First-principles data

formula  space group  case  method  longest Ga bond length in the first coordination shell [Å]  ε_⊥ (normal to the (001) plane) [%]
GaAlB2N4  Amm2  -1.5% biaxial strain in the (001) plane  r2SCAN  1.883  0.976